Simulation summary

| formula | functional | mean Bader charge (Pd) [e] | mean Bader charge (Al) [e] |
|---|---|---|---|
| rhombohedral PdAl | DFT-r2SCAN | -1.83 | 1.83 |